First-principles data

1. ordered Hf0.75Zr0.25N (space group P6_3/mmc), bismuth substitutional on hafnium (site 1 of 2), 16.7% Bi: r2SCAN average nearest-neighbor distance at the 6-coordinate dopant site 2.962 angstrom, relative change in volume per atom 10.30 %